DFT results

When Y5BiSb4 in Immm is calculated with r²SCAN+rVV10, the unit cell volume (20 atoms) is 597.0 Å³.

We ran r2SCAN meta-GGA on Ti4Cu2In5 in P2/m and found that its cell volume (11 atoms) is 201.5 Å³.

When NaIBr2 in P63/mmc is calculated with WC, the conventional cell volume is 304.1 Å³, the number of formula units Z is 2 and the volume per atom is 38.01 Å³.

When Cu3V2O8 (copper(II) orthovanadate) in P-1 is calculated with HSE06 hybrid DFT, the unit cell volume is 166.1 Å³, the number of atoms in the cell is 13 and the volume per atom is 12.78 Å³.

We ran SCAN on CuAu-ordered copper indium diselenide and found that its cell volume (4 atoms) is 97.46 Å³ and its volume per atom is 24.37 Å³.

When CsKP2O4 in C2 is calculated with r2SCAN meta-GGA, the conventional cell volume is 303.7 Å³, the number of formula units Z is 2 and the volume per atom is 18.98 Å³.

When CaPbSe2 in Cmmm is calculated with DFT (PBEsol), the unit-cell volume is 216.3 Å³, the number of formula units Z is 2 and the volume per atom is 27.04 Å³.

When CsAs2F7 in C2/m is calculated with r2SCAN meta-GGA, the unit cell volume (20 atoms) is 369.4 Å³.

When Mg2Pd6Te in P-62m is calculated with r2SCAN meta-GGA, the volume of the conventional unit cell (9 atoms) is 146.2 Å³.

When HfNi2Cu in I-4m2 is calculated with DFT-LDA, the cell volume is 99.32 Å³, the number of atoms in the cell is 8 and the volume per atom is 12.41 Å³.

We ran r2SCAN meta-GGA on MgSc3O in Cmcm and found that its cell volume is 370.3 Å³ and its number of atoms in the cell is 20.

We ran r²SCAN+SOC on VRh in Pmma and found that its unit cell volume (12 atoms) is 160.8 Å³.

When BaSrPdSi in R3m is calculated with PET-OMat-S (machine-learned potential), the volume of the unit cell (hexagonal axes) is 430.6 Å³, the number of formula units Z is 3 and the volume per atom is 35.88 Å³.

When YAlSe3 in R3m is calculated with r²SCAN+rVV10, the unit cell volume (hexagonal axes, 15 atoms) is 396.0 Å³.

When SrRh2S6 in P-31m is calculated with DFT (PBEsol), the conventional cell volume is 173.7 Å³ and the number of atoms in the cell is 9.

When Ca3ZnO4 in Pm-3m is calculated with DFT (PBEsol), the cell volume V (8 atoms) is 101.7 Å³.